DFT results

rev-vdW-DF2 predicts that tetragonal CdZn5Ni4Pd2 (space group I4/mmm) (remark: doubtful: it includes the strain energy of another functional's geometry) has a PdNi2Zn3–PdNi2Cd3 mixing energy (P4/mmm endmembers as reference) of 20.57 meV/atom.